| formula | symmetry | method | result |
|---|---|---|---|
| NaI·2H$_2$O | P-1 | r2SCAN+rVV10 | EFG V$_{zz}$ (Na) -0.81 ×10²¹ V/m²; sodium electric field gradient (EFG) asymmetry parameter 0.23; magnitude of e²qQ/h at the Na site 2.04 MHz; highest Na NQR frequency 1.03 MHz; EFG V$_{zz}$ (I) 4.06 ×10²¹ V/m²; iodine electric field gradient (EFG) asymmetry parameter 0.63 |
| K$_2$YNpTe$_4$ | P2/m | r2SCAN+rVV10 | EFG V$_{zz}$ (Y) 0.50 ×10²¹ V/m²; yttrium electric field gradient (EFG) asymmetry parameter 0.66 |
| EuPtIn | Pnma | r2SCAN | EFG V$_{zz}$ (Eu) 6.75 ×10²¹ V/m²; europium electric field gradient (EFG) asymmetry parameter 0.06; magnitude of e²qQ/h at the Eu site 147 MHz; highest Eu NQR frequency 44.2 MHz; EFG V$_{zz}$ (In) -8.63 ×10²¹ V/m²; indium electric field gradient (EFG) asymmetry parameter 0.31 |
| Y2Cu2Ag | Cmmm | r2SCAN | EFG V$_{zz}$ (Y) 1.21 ×10²¹ V/m²; yttrium electric field gradient (EFG) asymmetry parameter 0.28; EFG V$_{zz}$ (Cu) 5.60 ×10²¹ V/m²; copper electric field gradient (EFG) asymmetry parameter 0.47; magnitude of e²qQ/h at the Cu site 29.8 MHz; highest Cu NQR frequency 15.4 MHz |
| Ca$_3$AuAl$_3$Sn$_2$ | P-62m | r2SCAN | EFG V$_{zz}$ (Ca) -0.89 ×10²¹ V/m²; calcium electric field gradient (EFG) asymmetry parameter 0.09; magnitude of e²qQ/h at the Ca site 0.883 MHz; highest Ca NQR frequency 0.189 MHz; EFG V$_{zz}$ (Al) -1.09 ×10²¹ V/m²; aluminum electric field gradient (EFG) asymmetry parameter 0.21 |
| Ba$_4$Bi$_3$InO$_{12}$ | Im-3m | r2SCAN | EFG V$_{zz}$ (Ba) -2.91 ×10²¹ V/m²; barium electric field gradient (EFG) asymmetry parameter 0.00; magnitude of e²qQ/h at the Ba site 16.6 MHz; highest Ba NQR frequency 8.30 MHz; EFG V$_{zz}$ (Bi) -11.8 ×10²¹ V/m²; bismuth electric field gradient (EFG) asymmetry parameter 0.00 |
| AgAu$_3$Al$_2$ | C2/m | r2SCAN | EFG V$_{zz}$ (Ag) -4.57 ×10²¹ V/m² |
| ScGa$_4$ | Imma | r2SCAN | EFG V$_{zz}$ (Sc) -0.39 ×10²¹ V/m²; scandium electric field gradient (EFG) asymmetry parameter 0.31; magnitude of e²qQ/h at the Sc site 2.07 MHz; highest Sc NQR frequency 0.439 MHz |